{"formula": "CeY2N3", "sg": "P-3m1", "xc": "r2SCAN", "unscreened plasma energy of free electrons [eV]": 2.53, "least unscreened plasma energy over polarisations [eV]": 2.41, "lowest plasmon [eV]": 12.93, "sunlight absorbed by an opaque piece [%]": 71, "daylight through a 10 nm film [%]": 63, "width of hyperbolic range [eV]": 0.00}
{"formula": "CrRh4Pt4", "sg": "I4/mmm", "xc": "r2SCAN", "unscreened plasma energy of free electrons [eV]": 6.19, "least unscreened plasma energy over polarisations [eV]": 6.02, "plasmonic quality −ε1/ε2 at 633 nm": 0.66, "sunlight absorbed by an opaque piece [%]": 23, "daylight through a 10 nm film [%]": 13, "width of hyperbolic range [eV]": 0.00}